According to r²SCAN+rVV10, Ca₂La₃Bi₃ (P6₃/mcm, no. 193) has a D(EF) with spin-orbit interaction of 0.39 per eV per atom.
At the r²SCAN+rVV10 level, Tl₃Bi₂PuTe₆ (C2/m, no. 12) shows a ΔE_hull of 7 meV/atom, a cohesive energy Ec of 3.14 eV atom⁻¹, a crystallographic density Dx of 8.05 g/cm^3 and a formation energy with SOC of -0.493 eV atom⁻¹.
At the r²SCAN+rVV10 level, Sr₃GaSb₃ (Cmce, no. 64) shows a density-of-states mass of conduction electrons of 0.41 m0, a NC (300 K) of 6.6e+18 cm^-3, a CB1–CB2 separation of 0.27 eV, a mh* of 0.48 m0, a hole density-of-states effective mass of 0.58 m0 and a VB effective density of states at 300 K of 1.1e+19 cm^-3.
At the r²SCAN+rVV10 level, AgMg₂InTe₄ (I4̄2m, no. 121) shows a silver phonon band centre of 76 cm⁻¹, a magnesium phonon band centre of 228 cm⁻¹, an indium phonon band centre of 117 cm⁻¹ and a tellurium phonon band centre of 101 cm⁻¹.
According to B3LYP, C₂H₄S₂ (Pna2₁, no. 33) ([010], [100] shear strain component = +1.5%) (remark: doubtful: the cell may not be fully relaxed) has a theoretical Eg of 3.53 eV.
At the AM05 level, B1 zinc monoxide (uniaxial ε_[001] = +1%, ε⊥ = 0) shows a lowest zone-centre optic mode frequency (negative when imaginary) of 183.5 cm⁻¹.
At the r²SCAN+rVV10 level, Ni(111) on baddeleyite-structured HfO₂(001) (remark: this method failed a lab check: a work of adhesion's change between two substrates) shows an interface separation energy of 1.63 J m⁻², an effective work of adhesion min(W_sep, 2γ_metal) of 1.63 J m⁻² and a θc of 110 °.
At the r²SCAN level, NbTiMo₂ (Imm2, no. 44) (using the NbWMo₂ cell parameters) shows an average nearest-neighbor distance ⟨dNN⟩ of 2.703 Å and an average Ti-site bond length (8 nearest neighbors) of 2.795 Å.